Simulation summary

With r²SCAN+rVV10 with HSE06 band edges, we obtain for a TmAu(111)/GeS(100) Schottky contact (remark: this method failed a lab check: a barrier's change between two metals on one substrate; 4f levels left out) a Schottky barrier Φ_n of 0.785 eV and a Schottky barrier Φ_p of 0.904 eV.